First-principles data

r2SCAN+U predicts that Mg6Ni5O12 in P31 has a total magnetic moment per formula unit of 0.00 Bohr magnetons.
r²SCAN predicts that CoZn₆ in No. 225 has a total magnetic moment per formula unit of 1.10 Bohr magnetons.
rev-vdW-DF2 gives molybdenite (MoS₂) in No. 194 a total magnetic moment per formula unit of 0.00 Bohr magnetons.
r²SCAN predicts that ZrTi₄N₂ in No. 166 (remark: the magnetic order is undecided) has a total magnetic moment per formula unit of 0.00 Bohr magnetons.
r²SCAN predicts that Ba3Sn2 in R-3 (remark: the magnetic order is undecided) has a total magnetic moment per formula unit of 0.29 Bohr magnetons.
r2SCAN+rVV10 predicts that LaZnAsTe in No. 160 has a total magnetic moment per formula unit of 0.00 Bohr magnetons.
r²SCAN predicts that delafossite CoPtO₂ has a total magnetic moment per formula unit of 0.00 Bohr magnetons.
GGA-PBE predicts that WS2 in P-3m1 has a total magnetic moment per formula unit of 0.00 Bohr magnetons.
r²SCAN gives CuNbBr₃Cl₃ in No. 146 a total magnetic moment per formula unit of 0.00 Bohr magnetons.
r2SCAN+U gives Gd₇Ti₈O₂₆ in No. 1 (remark: the magnetic order is undecided) a total magnetic moment per formula unit of 8.00 Bohr magnetons.
r²SCAN gives CaYRh₄ in No. 216 a total magnetic moment per formula unit of 0.00 Bohr magnetons.
r²SCAN gives Li4Y3InF16 in P-4 a total magnetic moment per formula unit of 0.00 Bohr magnetons.
r2SCAN+rVV10 gives Ti2SnO6 in C2/c a total magnetic moment per formula unit of 0.00 Bohr magnetons.
DFT-LDA predicts that MnAlSi in P4/nmm has a total magnetic moment per formula unit of 1.70 Bohr magnetons.
r²SCAN predicts that CsKCrI₄ in No. 118 has a total magnetic moment per formula unit of 0.00 Bohr magnetons.
PBE+U gives RbCrSe₂O₆ in No. 186 (remark: another spin order may be lower) a total magnetic moment per formula unit of 3.0 Bohr magnetons.
r²SCAN predicts that Ca₂Hg₃Zn₂F₁₀ in No. 2 has a total magnetic moment per formula unit of 0.00 Bohr magnetons.
GGA-PBEsol predicts that V₃S₄ in No. 12 (remark: other calculations of this phase find no net moment) has a total magnetic moment per formula unit of 1.79 Bohr magnetons.
r²SCAN predicts that Rh₇Al₆ in No. 166 has a total magnetic moment per formula unit of 0.00 Bohr magnetons.
GGA-PBEsol gives Hf₂NH in No. 164 a total magnetic moment per formula unit of 0.00 Bohr magnetons.
r²SCAN gives Au₂Al₃Ge in No. 224 a total magnetic moment per formula unit of 0.00 Bohr magnetons.
r²SCAN gives Sc3Ni4Ge4 in Immm a total magnetic moment per formula unit of 0.00 Bohr magnetons.
r²SCAN predicts that Fe2SiO4 in C2/m (remark: the magnetic order is undecided) has a total magnetic moment per formula unit of 0.00 Bohr magnetons.
r²SCAN predicts that Ag₂SnMn₃O₈ in No. 36 (remark: another spin order may be lower) has a total magnetic moment per formula unit of 11.00 Bohr magnetons.
r2SCAN+SOC predicts that Ni₉ZnSb₂ in No. 123 has a total magnetic moment per formula unit of 0.91 Bohr magnetons.
r²SCAN gives Lu3InS6 in Fdd2 a total magnetic moment per formula unit of 0.00 Bohr magnetons.
r2SCAN+U gives MgCrO₃ in No. 62 a total magnetic moment per formula unit of 2.0 Bohr magnetons.
r²SCAN gives Ti2Ta4Al7 in R-3m (remark: the magnetic order is undecided) a total magnetic moment per formula unit of 1.0 Bohr magnetons.
r²SCAN predicts that Au₁₀In₃ in No. 176 has a total magnetic moment per formula unit of 0.00 Bohr magnetons.
r²SCAN gives Ba₃Ca₂Ag₄ in No. 12 a total magnetic moment per formula unit of 0.57 Bohr magnetons.
r²SCAN predicts that Sc₂Cr₃Ge₄ in No. 62 has a total magnetic moment per formula unit of 0.00 Bohr magnetons.
GGA-PBEsol gives RuMnSe4 in Cmmm (remark: another spin order may be lower) a total magnetic moment per formula unit of 2.80 Bohr magnetons.